Calculated properties

Pnma LaYO3(100) on P42/mnm GeO2(100) was studied in r2SCAN+rVV10 with HSE06 band edges, where its valence offset (film less substrate) equals 0.228 eV and its conduction offset (film less substrate) equals 2.83 eV.